Computed values

Formula; Symmetry; System; Theory; Result
Sc2Hf5Zr5 intermetallic; C2/m, monoclinic; -; r²SCAN; "interband ε2 (0.5 eV) 72; interband ε2 (0.75 eV) 42; interband ε2 (1 eV) 39; interband ε2 (1.25 eV) 32; interband ε2 (1.5 eV) 24; interband ε2 (2 eV) 15"
magnesium cobaltite; P4_122, tetragonal; -; r²SCAN; net moment 0.00 μB per atom
CeAc2UO8 (cerium actinium uranium oxide); P2/m, monoclinic; -; r²SCAN; "hole mass (at 12° from [10−1]) 0.78 m_e; hole mass (along b) 2.2 m_e; hole mass (at 21° from the normal to the bc plane) 2.4 m_e"
K2MgSn2S6 (potassium magnesium tin sulfide); C2/m, monoclinic; -; r2SCAN+rVV10; "elastic constant (C44) 17.3 GPa; elastic constant (C55) 19.6 GPa; elastic constant (C66) 31.5 GPa; elastic constant (C15) -6.3 GPa; elastic constant (C25) 5.9 GPa; elastic constant (C35) 0.6 GPa"
SrNiAl4 intermetallic; Pmma, orthorhombic; -; r²SCAN; "mean Bader charge (Sr) 1.28 e; mean Bader charge (Ni) -4.02 e; mean Bader charge (Al) 0.69 e"
Co3PaO6; P-1; -; r2SCAN+U; "hole mass (at 11° from b) 0.95 m_e; hole mass (at 11° from a) 1.7 m_e; hole mass (at 7° from the normal to the ab plane) 5.0 m_e"
BeZnTeS; Pm; -; LDA; mean electron mass 0.26 electron masses
WVO4 (tungsten vanadium oxide); Pmn2_1, orthorhombic; -; PBEsol; net moment 0.25 μB per atom
SrCa4Bi2O2; Pmm2; -; PBEsol; "longitudinal speed of sound in a polycrystal 4.250 km/s; transverse speed of sound in a polycrystal 2.459 km/s; elastic Debye temperature 279.5 K"
Ba3(BO3)As(10-13) surface; P6_3/mmc, hexagonal; terminated by a half layer of As over BaO3; r²SCAN; outer atoms move out from slab middle (As) -0.41 Å
Sr2InRhO6 (strontium indium rhodium oxide); Fm-3m, cubic; -; r²SCAN; "mean Bader charge (Sr) 1.65 e; mean Bader charge (In) 2.04 e; mean Bader charge (Rh) 1.87 e; mean Bader charge (O) -1.20 e"
ZnRhF6 (zinc rhodium fluoride); P-31c, trigonal; -; r²SCAN; "nearest neighbours (Rh–F) 1.92 Å; nearest neighbours (Zn–F) 2.02 Å"